Simulation summary

triclinic BiNbO4(011) slab [P-1, No. 2], O termination above O and O, from the bulk band edges / HSE06 hybrid DFT / surface ionisation energy 8.07 eV
trigonal CrSCl [P3m1, No. 156], nanosheet, 3 layers / r2SCAN+rVV10 (remark: doubtful) / surface ionisation energy 7.02 eV
Mg2B24C [P-4n2], (110) surface, ending in 2 B over 2 B and 2 B, from the bulk band edges / r2SCAN meta-GGA / surface ionisation energy 6.69 eV
Ag(AsF6)2 [P-1], (2-10) surface, ending in 2 F (out of Ag(AsF6)2) over AgAs2F10 (out of Ag(AsF6)2) and Ag(AsF6)2, from the bulk band edges / HSE06 hybrid DFT / surface ionisation energy 11.31 eV
witherite (BaCO3), (100) slab, CO3 termination above 2 Ba, from the bulk band edges / r2SCAN meta-GGA / surface ionisation energy 5.93 eV
rhombohedral LiTi2(PO4)3(01-12) slab [R-3c, No. 167] / r2SCAN meta-GGA / surface ionisation energy 7.68 eV
HgZn3Te4 [Pmn21], (010) surface, ending in Zn2Te2 over Te, from the bulk band edges / HSE06 hybrid DFT / surface ionisation energy 5.54 eV
tetragonal AgZn2InS4(102) slab [I-42m, No. 121] / r2SCAN meta-GGA / surface ionisation energy 5.93 eV